Simulation summary

formula, space group, system, functional, remark, result
Rb3K2TlBr6, C2/m, -, r2SCAN with spin–orbit coupling, -, valence spin splitting 0.00 meV; valence spin splitting coefficient α 0.00 eV Å; conduction spin splitting 0.00 meV; conduction spin splitting coefficient α 0.00 eV Å
Sc3S4, I4/mmm, -, r²SCAN, -, unscreened plasma energy of free electrons 3.62 eV; least unscreened plasma energy over polarisations 3.12 eV; lowest plasmon 1.39 eV; width of clear window above plasmon 0.03 eV; sunlight absorbed by an opaque piece 66 %; daylight through a 10 nm film 73 %
LaSnOSe2, P4/nmm, -, r2SCAN+rVV10, -, colour CIELAB (L*) 56; colour CIELAB (a*) 0.00; colour CIELAB (b*) -9; colour CIELAB (C*) 9
CsPb2NpO6, R3, -, r2SCAN with spin–orbit coupling, -, valence spin splitting 180 meV; conduction spin splitting 45 meV
Ba3Ga2GeSi, Imm2, -, r²SCAN, -, bulk modulus 37 GPa
PbTiV2O8, Cc, -, r²SCAN, -, field gradient Vzz (Pb) -9.27 ×10²¹ V/m²; field gradient's asymmetry (Pb) 0.90; field gradient Vzz (Ti) -2.30 ×10²¹ V/m²; field gradient's asymmetry (Ti) 0.58; quadrupole coupling size (Ti) 13.8 MHz; highest NQR line (Ti) 2.85 MHz
RhVO4 (rhodium vanadate), Cmcm, 600 K, r²SCAN, -, lattice thermal conductivity 15 W/(m K); isotopically pure lattice thermal conductivity 15 W/(m K); lattice thermal conductivity in 100 nm grains 8.8 W/(m K); lattice thermal diffusivity 4.8 mm²/s; isochoric heat capacity 3.11 MJ/(m³ K); heat capacity weighted anharmonic linewidth percent of frequency 1.7
CaSc2TiO6, R3, "Ti on Sc's site, site 3a at 0 0 0.22, in the growth that favours it most", r2SCAN with HSE06 band edges, further charges may be stable, formation energy with Fermi level in mid gap -1.65 eV
WB (001) on a Li3PO4 (100) substrate, -, -, r2SCAN+rVV10, this method failed a lab check: work of separation, work of separation 0.87 J/m²
TlBi3O4Cl2, Amm2, -, r2SCAN+rVV10 shifted to the HSE06 gap, -, calculated onset above band gap 0.44 eV; onset of direct absorption at 10 per μm 4.09 eV; direct absorption at 589 nm 0.00 per μm; efficiency of an ideal solar cell 0.5 μm thick by direct absorption 5.1 %
Ho4PdGa12, Im-3m, -, r²SCAN, -, shear modulus 60.4 GPa; Young's modulus 148 GPa; Poisson ratio 0.22; density 8.57 g/cm³; hydrostatic bulk modulus 89.1 GPa; universal anisotropy index 0.01
TaMoS4, Cm, -, r2SCAN+rVV10, -, energy above hull 9 meV/atom; cohesive energy 5.53 eV/atom; density 5.99 g/cm³; formation energy with spin-orbit coupling -1.089 eV/atom